DFT results

TaPtCuZn (space group F-43m) was studied in r2SCAN meta-GGA, where its states at the Fermi level equals 0.27 per eV per atom.
CoNi3Si4 (space group P21/m) was studied in r2SCAN meta-GGA, where its states at the Fermi level equals 0.26 per eV per atom.
Within r2SCAN meta-GGA, TaNbCrFe (space group F-43m) is found to have a states at the Fermi level of 0.39 per eV per atom.
the Sc-Hf-Ir-Ga compound ScHfIrGa (space group P4mm) was studied in r2SCAN meta-GGA, where its states at the Fermi level equals 0.48 per eV per atom.
Within r2SCAN meta-GGA, Ta10Ge6C (space group P-31m) is found to have a states at the Fermi level of 0.48 per eV per atom.
the Ta-Fe-Ga compound Ta3Fe4Ga (space group R-3m) was studied in r2SCAN meta-GGA, where its states at the Fermi level equals 0.40 per eV per atom.
the Sc-Fe-Ga compound Sc2Fe9Ga8 (space group R-3m) was studied in r2SCAN meta-GGA, where its states at the Fermi level equals 0.40 per eV per atom.
Within r2SCAN meta-GGA, MgMoPd6 (space group P4/mmm) is found to have a states at the Fermi level of 0.34 per eV per atom.
Within r2SCAN meta-GGA, Hf3Zr2TaN6 (hafnium zirconium tantalum nitride) (space group C2/m) is found to have a states at the Fermi level of 0.33 per eV per atom.
the Ba-Al-Sn compound Ba3Al2Sn3 (space group Cmcm) was studied in r2SCAN meta-GGA, where its states at the Fermi level equals 0.26 per eV per atom.
HfPoS (space group P3m1) was studied in r2SCAN+rVV10, where its states at the Fermi level equals 0.27 per eV per atom.
the Sr-Ca-Ag-Al compound Sr2CaAg2Al7 (space group R-3m) was studied in r2SCAN meta-GGA, where its states at the Fermi level equals 0.42 per eV per atom.